When orthorhombic TiVGe4 (F222) is calculated with SevenNet-l3i5 (machine-learned potential), the volume of the conventional unit cell is 372.4 Å³, the number of formula units Z is 4 and the volume per atom is 15.52 Å³.

We ran r²SCAN on tetragonal Cs3CrF5 (P4/mbm) and found that its volume of the conventional unit cell is 393.8 Å³ and its number of formula units Z is 2.

When tetragonal KTlCl4 (I41/a) is calculated with TM, the volume of the conventional unit cell is 702.6 Å³ and the number of formula units Z is 4.

We ran r²SCAN on orthorhombic SrAu2Al (Cmcm) and found that its volume of the conventional unit cell (Z = 4) is 378.3 Å³.

We ran GGA-PBEsol on tetragonal BST50 (BaSrTi2O6) (P4/mmm) and found that its volume of the conventional unit cell (10 atoms) is 122.4 Å³.

We ran PET-OMat-S (machine-learned potential) on rhombohedral SbFeO3 (R3c) (remark: not the ground state) and found that its volume of the conventional unit cell (hexagonal axes) is 410.5 Å³ and its number of atoms in the cell is 30.

We ran r2SCAN+rVV10 on orthorhombic SnOF2 (Pnma) and found that its volume of the conventional unit cell is 212.3 Å³ and its number of formula units Z is 4.

When monoclinic Rb3Tl2US6 (C2/m) is calculated with r2SCAN+rVV10, the volume of the conventional unit cell is 689.8 Å³ and the number of atoms in the cell is 24.

When orthorhombic CsScFeF6 (Imma) is calculated with PBE+U, the volume of the conventional unit cell (36 atoms) is 644.8 Å³ and the volume per atom is 17.91 Å³.

We ran r²SCAN on monoclinic Sr2LaOsO6 (P21/c) and found that its volume of the conventional unit cell (20 atoms) is 295.8 Å³.

We ran r²SCAN on Sr2CrNbO6 (Fm-3m) and found that its volume of the conventional unit cell is 489.6 Å³, its number of atoms in the cell is 40 and its volume per atom is 12.24 Å³.

We ran r²SCAN on MgZn2-type DyMg2 and found that its volume of the conventional unit cell (Z = 4) is 309.0 Å³.

We ran PET-MAD-S 1.6 (machine-learned potential) on orthorhombic ScGe2NbO6 (Amm2) and found that its volume of the conventional unit cell is 272.2 Å³ and its number of formula units Z is 2.

We ran PET-OMAD-S (machine-learned potential) on defect chalcopyrite CdAl2Te4 (I-4) and found that its volume of the conventional unit cell (Z = 2) is 442.9 Å³.

When orthorhombic KRhU2S4 (Cmcm) is calculated with r²SCAN, the volume of the conventional unit cell is 739.5 Å³, the number of formula units Z is 4 and the volume per atom is 23.11 Å³.

We ran GGA-PBEsol on triclinic ZrTi3Ta6Si8 (P1) and found that its volume of the conventional unit cell is 280.9 Å³, its number of atoms in the cell is 18 and its volume per atom is 15.61 Å³.